First-principles data

| crystal | symmetry | system | theory | full width at half maximum of the emission band at 300 K for electron capture at charge +1 [eV] |
|---|---|---|---|---|
| ordered Hg0.5Zn0.5Se | Pna2_1 | Se-on-Hg antisite defect | r²SCAN+rVV10 with HSE06 band edges | 0.36 |